First-principles data

FeIr5 [Amm2] by DFT-r2SCAN => B0 330 GPa
K2TiTeS2 [Cmcm] by r2SCAN+rVV10 => B0 27 GPa
TaMo3CN [Imm2] by DFT-PBEsol => B0 291 GPa
Sr3CaO4 [Cmmm] by rigid-ion Morse (force field) => B0 84 GPa